Simulation summary

compound & symmetry & case & functional & K0 [GPa] & lab value \\
\hline
Sc2PdAg & P4/mmm & - & DFT (r2SCAN) & 103 & - \\
ZnBe3Se4 & I-42m & - & DFT (r2SCAN) & 76 & - \\
K2GaH5 & P4/mmm & - & DFT (PBEsol) & 22 & - \\
GeSb4Te4 & P-3m1, trigonal & - & r2SCAN+D4 & 33 & - \\
GaVMn2 & Fm-3m, cubic & - & DFT (r2SCAN) & 103 & - \\
C8H10Cd2N4O10S & P-1 & - & r2SCAN+rVV10 & 22 & - \\
ZnAu2Pd2La & Cmmm, orthorhombic & - & DFT (r2SCAN) & 124 & - \\
Bi2Zr3HfP2 & P3m1, trigonal & - & DFT (r2SCAN) & 114 & - \\
V8ZnMg3O16 & C2, monoclinic & - & r2SCAN+U & 179 & - \\
Ag3PdMg4 & P4/mmm, tetragonal & - & DFT (r2SCAN) & 77 & - \\
SnMg2Cs2Te4 & C2/m, monoclinic & - & DFT (PBEsol) & 21 & - \\
La2TaNb3Rh4 & C222 & - & DFT (PBEsol) & 139 & - \\
In4Ag6Sr & P-6, hexagonal & - & DFT (r2SCAN) & 67 & - \\
BiAc3O & Pm-3m, cubic & - & r2SCAN+rVV10 & 62 & - \\
SnZnF6 & Fm-3m, cubic & - & DFT (r2SCAN) & 92 & - \\
Cu2Y & Imma, orthorhombic & no spin & DFT (r2SCAN) & 87 & - \\
AlBe2LiSe4 & I-4, tetragonal & - & DFT (r2SCAN) & 62 & - \\
type-I clathrate Ge & Pm-3n & - & DFT (r2SCAN) & 62 & Ge (Fd-3m): bulk modulus 77.8 GPa \\
Co3Ni & P21/m & - & DFT (r2SCAN) & 228 & - \\
Al8Pd4Ca & I4/mmm, tetragonal & - & DFT (r2SCAN) & 124 & - \\
Mn4CrMo & F-43m, cubic & - & DFT (r2SCAN) & 90 & - \\
Pd3Ca4 & R-3m, rhombohedral & - & DFT (r2SCAN) & 46 & - \\
GaTaRh2 & I4/mmm, tetragonal & - & DFT (r2SCAN) & 243 & - \\
MgCs2H4 & I4/mmm, tetragonal & - & DFT (r2SCAN) & 17 & - \\
VCuAg2Te4 & P-42m, tetragonal & - & PET-MAD-S 1.6 (machine-learned potential) & 20 & - \\
face-centered cubic Gd & - & - & DFT (r2SCAN) & 34 & Gd (P63/mmc): bulk modulus 38.3 GPa \\
Bi(NO3)3 & P21/c & - & r2SCAN+rVV10 & 22 & - \\
PtNbS2Se2 & P-3m1, trigonal & - & rVV10 & 44 & - \\
Li2TaNbO4 & Pmma & - & DFT (r2SCAN) & 170 & - \\
C3H12Li2N6O7S & C2/c, monoclinic & - & r2SCAN+rVV10 & 28 & - \\
Zn4Pt6MoNb & I4/mmm, tetragonal & - & DFT (PBEsol) & 220 & - \\
Pt4Cu3YO12 & Im-3, cubic & - & DFT (r2SCAN) & 225 & - \\